When Ca₂Bi₂S₇ (Imma) is calculated with MACE-MPA-0 (machine-learned potential), the bulk modulus is 58 GPa.
We ran r2SCAN+rVV10 on Cmcm BaPd(010) on Fm-3m TiN(100) and found that its work of separation is 0.723 J/m², its shortest distance across is 2.94 Å and its contact potential is -0.607 eV.
When CsCl₃ (R-3m) is calculated with HISS, the lowest optical phonon at the zone centre (negative if imaginary) is -51.90 cm⁻¹.
We ran r2SCAN+rVV10 on Ca₃IrC₄ (C2/m) (treated as non-magnetic) and found that its density is 4.67 g/cm³, its cohesive energy is 5.92 eV/atom and its states at Fermi level is 0.223 per eV per atom.